[r2SCAN] CrRu4Al3 (I4/mmm): mean Bader charge (Cr) = 0.90 e, mean Bader charge (Ru) = -1.78 e, mean Bader charge (Al) = 2.07 e
[r2SCAN] film of Ni₃Si on ZnSe(001): interface energy = 1.17 J/m²